Crystal & Space group & Case & Method & Remark & CBM effective mass [m₀] & lab value \\
\hline
Ba₂AlNbO₆ & #123 & - & r2SCAN & doubtful & 0.45 & - \\
TiSiC₂ & #115 & under biaxial strain of -2% in the (110) plane & PBEsol & - & 0.50 & - \\
wurtzite AlN & P63mc & -0.75% biaxial strain in the (0001) plane & r2SCAN & - & 0.30 & - \\
LiNbO2 & P63/mmc & - & PBEsol & doubtful & 1.69 & - \\
B1 SrS & - & +2.4% [111] uniaxial strain & r2SCAN & - & 0.41 & - \\
MgO & - & -0.8% [001] uniaxial strain & rev-vdW-DF2 & - & 0.35 & - \\
CaF₂ & #225 & under biaxial strain of -1% in the (001) plane & PBE+D3(BJ) & - & 0.55 & - \\
InP & - & +2.4% [111] uniaxial strain & mBJ & - & 0.12 & unstrained InP (zincblende, F-43m): electron mass = 0.077 m_e (300 K) \\
SnSiO4 & I-4 & -3.6% uniaxial strain along [001] & LDA & - & 0.59 & - \\
GaBNP & #156 & under biaxial strain of +2.4% in the (0001) plane & AM05 & - & 0.24 & - \\
B4PN3 & Cm & - & GFN1-xTB (tight binding) & - & 1.95 & - \\
MgGeN2 & R-3m & +1.5% biaxial strain in the (0001) plane & GLLB-SC & doubtful & 0.23 & - \\
GaAlSb₂ & #115 & under biaxial strain of -1.2% in the (001) plane & rSCAN & - & 0.13 & - \\
cubic perovskite CsCdF₃ & - & under biaxial strain of +2% in the (001) plane & LDA & - & 0.39 & - \\
GaP & - & under 8 GPa & PBEsol & - & 0.31 & GaP (F-43m): electron mass = 0.25 m_e (n-type, cyclotron mass, B along [100], pulsed-field cyclotron resonance) \\
CdIn₂Te₃Se & #1 & - & r2SCAN+rVV10 & - & 0.15 & - \\